Computed values

At the r²SCAN+rVV10 shifted to the HSE06 gap level, Cs3LiCe2Se6 [C2/m] shows a calculated offset of the absorption onset above the band gap of 0.17 eV, a threshold energy for direct absorption of 10 per micrometer of 2.24 eV, a coefficient of direct absorption for 589 nm light of 0.20 per μm and a η_max of an ideal 0.5 μm thick solar cell (direct transitions only) of 18.1 %.
At the r²SCAN+U shifted to the HSE06 gap level, MnRhTaO6 [P4_2nm, #102] shows a calculated offset of the absorption onset above the band gap of 0.28 eV, a threshold energy for direct absorption of 10 per micrometer of 2.71 eV, a coefficient of direct absorption for 589 nm light of 0.00 per μm and a η_max of an ideal 0.5 μm thick solar cell (direct transitions only) of 12.2 %.
At the r²SCAN shifted to the HSE06 gap level, Ba3CrPu2O9 [P-3m1, #164] shows a calculated offset of the absorption onset above the band gap of 0.11 eV, a threshold energy for direct absorption of 10 per micrometer of 1.91 eV, a coefficient of direct absorption for 589 nm light of 12 per μm and a η_max of an ideal 0.5 μm thick solar cell (direct transitions only) of 24.7 %.
According to r²SCAN+rVV10 shifted to the HSE06 gap, IrBrCl6 [C2/c, #15] has a calculated offset of the absorption onset above the band gap of 0.07 eV, a threshold energy for direct absorption of 10 per micrometer of 0.95 eV, a coefficient of direct absorption for 589 nm light of 29 per μm and a η_max of an ideal 0.5 μm thick solar cell (direct transitions only) of 28.0 %.
At the r²SCAN+U+rVV10 shifted to the HSE06 gap level, Mn(CO3)(SO4) [P21/m] shows a calculated offset of the absorption onset above the band gap of 0.32 eV, a threshold energy for direct absorption of 10 per micrometer of 3.32 eV, a coefficient of direct absorption for 589 nm light of 0.00 per μm and a η_max of an ideal 0.5 μm thick solar cell (direct transitions only) of 11.7 %.
At the r²SCAN+rVV10 shifted to the HSE06 gap level, Sm2SiAt2 [R-3m, #166] (remark: 4f levels left out) shows a calculated offset of the absorption onset above the band gap of 0.34 eV, a threshold energy for direct absorption of 10 per micrometer of 0.73 eV, a coefficient of direct absorption for 589 nm light of 29 per μm and a η_max of an ideal 0.5 μm thick solar cell (direct transitions only) of 5.4 %.
According to r²SCAN shifted to the HSE06 gap, SmEr3S6 [P2_1/m, #11] (remark: 4f levels left out) has a calculated offset of the absorption onset above the band gap of 0.66 eV, a threshold energy for direct absorption of 10 per micrometer of 3.78 eV, a coefficient of direct absorption for 589 nm light of 0.038 per μm and a η_max of an ideal 0.5 μm thick solar cell (direct transitions only) of 9.7 %.
At the r²SCAN+rVV10 shifted to the HSE06 gap level, SrLaAsSe [R3m, #160] shows a calculated offset of the absorption onset above the band gap of 0.35 eV, a threshold energy for direct absorption of 10 per micrometer of 2.01 eV, a coefficient of direct absorption for 589 nm light of 13 per μm and a η_max of an ideal 0.5 μm thick solar cell (direct transitions only) of 21.3 %.